First-principles data

1. malayaite (CaSnSiO5), 119Sn Mössbauer spectroscopy: r²SCAN Sn isomer shift δ (vs. CaSnO3 or SnO2) 0.00 mm/s, electric quadrupole splitting at the tin nucleus 1.52 mm/s, Sn-site Vzz -18.3 ×10²¹ V/m², EFG asymmetry (Sn) 0.12
2. orthorhombic Sr3Ga2SnSi (Imm2), 119Sn Mössbauer spectroscopy: r²SCAN Sn isomer shift δ (vs. CaSnO3 or SnO2) 1.85 mm/s, electric quadrupole splitting at the tin nucleus 0.67 mm/s, Sn-site Vzz -7.90 ×10²¹ V/m², EFG asymmetry (Sn) 0.43
3. rhombohedral NiAuSn6 (R-3), 119Sn Mössbauer spectroscopy: r²SCAN Sn isomer shift δ (vs. CaSnO3 or SnO2) 2.49 mm/s, electric quadrupole splitting at the tin nucleus 1.22 mm/s, Sn-site Vzz -14.5 ×10²¹ V/m², EFG asymmetry (Sn) 0.29
4. Sr2MnSnO6 (P4/mmm), 119Sn Mössbauer spectrum: r²SCAN Sn isomer shift δ (vs. CaSnO3 or SnO2) -0.11 mm/s, electric quadrupole splitting at the tin nucleus -0.95 mm/s, Sn-site Vzz 11.4 ×10²¹ V/m², EFG asymmetry (Sn) 0.00
5. orthorhombic Pt4SnSb3 (Pmm2), 119Sn Mössbauer spectroscopy: r²SCAN Sn isomer shift δ (vs. CaSnO3 or SnO2) 1.79 mm/s, electric quadrupole splitting at the tin nucleus -0.56 mm/s, Sn-site Vzz 6.73 ×10²¹ V/m², EFG asymmetry (Sn) 0.07
6. Y4Zn3Sn (R-3m), 119Sn Mössbauer spectrum: r²SCAN Sn isomer shift δ (vs. CaSnO3 or SnO2) 1.87 mm/s, electric quadrupole splitting at the tin nucleus -0.11 mm/s, Sn-site Vzz 1.36 ×10²¹ V/m², EFG asymmetry (Sn) 0.00
7. Zn2Ga6Sn (P4/mmm), 119Sn Mössbauer spectrum: r²SCAN Sn isomer shift δ (vs. CaSnO3 or SnO2) 2.86 mm/s, electric quadrupole splitting at the tin nucleus -0.46 mm/s, Sn-site Vzz 5.57 ×10²¹ V/m², EFG asymmetry (Sn) 0.00
8. monoclinic La4AuSn (P21/m), 119Sn Mössbauer spectroscopy: r²SCAN Sn isomer shift δ (vs. CaSnO3 or SnO2) 1.81 mm/s